DFT results

Crystal  Symmetry  Method  Result
hexagonal UCoAl  P-62m, No. 189  DFT (r2SCAN)  maximum ρλ over the transport axes 31.7 ×10⁻¹⁶ Ω m²; degree of transport spin polarisation -72 %
monoclinic YCuAg  C2/m, No. 12  DFT (r2SCAN)  maximum ρλ over the transport axes 24.9 ×10⁻¹⁶ Ω m²
orthorhombic MoRu₃  Pmm2, No. 25  DFT (r2SCAN)  maximum ρλ over the transport axes 7.84 ×10⁻¹⁶ Ω m²
MnRhAl2  P4/mmm  DFT (r2SCAN)  maximum ρλ over the transport axes 16.7 ×10⁻¹⁶ Ω m²; degree of transport spin polarisation 32 %
rhombohedral CaMg₂Au₄Zn  R-3m, No. 166  DFT (r2SCAN)  maximum ρλ over the transport axes 19.9 ×10⁻¹⁶ Ω m²
tetragonal Ba₂ZnAl₇  P-4m2, No. 115  DFT (r2SCAN)  maximum ρλ over the transport axes 76.0 ×10⁻¹⁶ Ω m²
monoclinic Y₂FeSi₂  C2/m, No. 12  DFT (r2SCAN)  maximum ρλ over the transport axes 75.5 ×10⁻¹⁶ Ω m²
tetragonal LiLa₂Pt₄Si₃  P-4m2, No. 115  DFT (r2SCAN)  maximum ρλ over the transport axes 42.5 ×10⁻¹⁶ Ω m²
monoclinic LiYb₂Fe₂N₃  C2/c, No. 15  DFT (r2SCAN)  maximum ρλ over the transport axes 296 ×10⁻¹⁶ Ω m²
monoclinic Nb₂V₄Ga₃C₃  C2/c, No. 15  DFT (r2SCAN)  maximum ρλ over the transport axes 37.0 ×10⁻¹⁶ Ω m²
monoclinic Sr₃Pt₂Bi₄  C2/m, No. 12  r²SCAN+rVV10  maximum ρλ over the transport axes 86.6 ×10⁻¹⁶ Ω m²
tetragonal La₂Rh₄Ge₃Bi  P-4m2, No. 115  DFT (r2SCAN)  maximum ρλ over the transport axes 47.4 ×10⁻¹⁶ Ω m²
orthorhombic Sc₆Ni₅Ag  Cmmm, No. 65  DFT (r2SCAN)  maximum ρλ over the transport axes 8.94 ×10⁻¹⁶ Ω m²
monoclinic Sc₆Pd₅Ge  P2/m, No. 10  DFT (r2SCAN)  maximum ρλ over the transport axes 16.3 ×10⁻¹⁶ Ω m²
Ba3Nb2O7  I4/mmm  DFT (r2SCAN)  maximum ρλ over the transport axes 259 ×10⁻¹⁶ Ω m²
tetragonal W₄Mo₅  I4/mmm, No. 139  DFT (r2SCAN)  maximum ρλ over the transport axes 8.43 ×10⁻¹⁶ Ω m²